Simulation summary

## Sc$_3$MgC$_4$ [Immm]
r2SCAN meta-GGA results
electrons outside the atoms per formula unit: 0.37

## Zr$_3$TiPd$_2$ [P4mm]
r2SCAN meta-GGA results
electrons outside the atoms per formula unit: 0.27

## CaMg$_{14}$Sb [Amm2]
r2SCAN meta-GGA results
electrons outside the atoms per formula unit: 0.84

## Sr$_6$Zn$_2$In [Immm]
r2SCAN meta-GGA results
electrons outside the atoms per formula unit: 0.26